Simulation summary

rhombohedral Ag₂ZrTeO₆ (R3̄), holes | r2SCAN+SOC | Seebeck coefficient at 900 K (doping 1e+18 per cm³): 884 μV/K | Seebeck coefficient at 900 K (doping 1e+19 per cm³): 686 μV/K | Seebeck coefficient at 900 K (doping 1e+20 per cm³): 488 μV/K | Seebeck coefficient at 900 K (doping 1e+21 per cm³): 291 μV/K
triclinic HfS₂I₂ (P1̄) | vdW-DF3-opt1 | computed band gap: 1.4 eV
cubic Zn₄P₆N₁₂Te (I4̄3m), absolute temperature 300 K | r²SCAN | isotopically pure lattice thermal conductivity: 20 W/(m K) | isochoric heat capacity: 2.02 MJ/(m³ K) | heat capacity weighted anharmonic linewidth percent of frequency: 0.67 | cubic forces at classical thermal displacements percent of harmonic: 12
tetragonal HfRu₂Ga (P4/mmm) | r²SCAN | density of states within about 0.2 eV of the Fermi level: 0.517 states/eV per atom | mean Fermi velocity: 4.718 10⁵ m/s | Drude plasma energy (mean over directions): 5.089 eV | Drude plasma energy (in the basal plane): 4.573 eV | Drude plasma energy (along c): 5.989 eV | resistivity times mean free path, ρλ (mean over directions): 11.19 10⁻¹⁶ Ω m²
tetragonal Sc₃NbRu₄ (I4/mmm) | r²SCAN | wavelength (dip in reflectance): 430 nm | reflectance (dip in reflectance): 49 %
monoclinic PtSiSb (P2₁/c), absolute temperature 300 K | r²SCAN | lattice thermal conductivity within one 100 nm grain (a): 8.2 W/(m K) | lattice thermal conductivity within one 100 nm grain (b): 11 W/(m K) | lattice thermal conductivity within one 100 nm grain (c): 8.8 W/(m K)
NZP-type CaZr₄(PO₄)₆, (0001)-oriented surface, outermost layer Zr, subsurface 3 O, from the bulk band edges | HSE | surface ionization energy: 8.6 eV
LuCoPb (P63/mmc) | r²SCAN | density of states within about 0.2 eV of the Fermi level: 0.636 states/eV per atom
hexagonal RaOsO₃ (P6₃/mmc) | r²SCAN | mean Bader basin volume (Ra): 24.2 Å³ | mean Bader basin volume (Os): 11.5 Å³ | mean Bader basin volume (O): 11.9 Å³
Sc2MgAu2 (P4/mbm) | r²SCAN | shear modulus: 30.4 GPa | Young's modulus: 82.4 GPa | Poisson ratio: 0.36 | density: 8.29 g/cm³ | hydrostatic bulk modulus: 95.3 GPa | universal anisotropy index: 0.17
HfTi3Sn2C2 (P3m1) | r²SCAN | band centre from the Fermi level (filled shells, Sn 5p): -3.54 eV | electrons per atom (filled shells, C 2p): 3.4 | band centre from the Fermi level (filled shells, C 2p): -3.78 eV
orthorhombic ScAu₂Sn (Cmcm) | r²SCAN | mean Bader basin volume (Sc): 11.2 Å³ | mean Bader basin volume (Au): 24.5 Å³ | mean Bader basin volume (Sn): 21.4 Å³